W₂O₂ClF₅ in C2/m by rVV10 (remark: doubtful: the cell and its end members may not have kept one structure) => energy of mixing from WOF3 and WOCl3 in the Cmcm structure 51.21 meV/atom